{"formula": "Tl8Si3Te3Se7", "sg": "P1", "xc": "HSE06+D3", "calculated band gap [eV]": 1.35}
{"formula": "O4Pb2V", "sg": "I4/mmm", "xc": "r2SCAN", "formation energy [eV/atom]": -1.77}
{"formula": "LiYSiO4", "sg": "Fdd2", "xc": "r2SCAN", "magnetic moment [μB/atom]": 0.00}
{"formula": "Ba4PtBi2", "sg": "I-42d", "xc": "PBE", "magnetic moment [μB/atom]": 0.00}
{"formula": "B7BeMn8O32Pb8", "sg": "P1", "xc": "r2SCAN+U", "shear modulus [GPa]": 36, "Young's modulus [GPa]": 92}
{"formula": "PdTe", "sg": "P63/mmc", "xc": "PBEsol", "density [g/cm³]": 9.29, "states at Fermi level [per eV per atom]": 0.52, "lab value": "PdTe (kotulskite, nickeline type, P63/mmc): density = 9.18 g/cm³"}
{"formula": "hexagonal close-packed Mg", "case": "+1.5% (0001) biaxial strain, out-of-plane dimension fixed", "xc": "PBE+D3", "calculated band gap [eV]": 0.00, "lab value": "unstrained Mg (hex, P63/mmc): band gap = 0 eV (a metal, no gap)"}
{"formula": "CuFeS2", "sg": "I-42d", "xc": "r2SCAN", "calculated band gap [eV]": 0.48, "lab value": "band gap = 0.53 eV (chalcopyrite)"}